Crystal & Space group & experiment & Method & Remark & ΔHf [eV per atom] \\
\hline
NiFe & R-3m & - & PBEsol & doubtful: it includes the strain energy of another functional's geometry & 0.0 \\
NiAs-type magnesium selenide & - & MgSe (NaCl type (B1), Fm-3m): formation enthalpy -272 kJ/mol, or -1.41 eV/atom (298 K) & r2SCAN+rVV10 & - & -1.5 \\